Calculated properties

a model fitted to full electron-phonon transport (PBEsol, on bands fitted to HSE06's, with spin-orbit coupling) run on Cd2InAsS2 (Imm2), carriers: electrons finished: maximum n-type power factor (direction-averaged, from a model fitted to full matrix elements) = 7.0 μW/(cm K²)